First-principles data

Crystal  Space group  Method  Result
K2Hf2P3F  R-3m  r2SCAN  magnetic moment 0.00 μ_B/atom
Eu4O3Br2  P-3m1  PBE  maximum magnetic moment on an individual atom 6.65 Bohr magnetons; μ_0M_s 1.62 T; magnitude of the spin polarization at the Fermi level 96 %; min(E_non-FM) − EFM 0.0 meV per magnetic atom
Pb4SeS3  Pm-3m  GW (G0W0@PBE)  calculated band gap 0.52 eV
NaBaSF  P4/nmm  r2SCAN  theoretical density 3.89 g/cm3; E_coh 4.37 eV per atom